Within PBEsol, SnSi3 (P-4m2, No. 115) is found to have a mean atomic volume of 23 Å³ per atom.
Within r²SCAN, In2AlNAs2 (I-4m2, No. 119) is found to have a mean atomic volume of 22 Å³ per atom.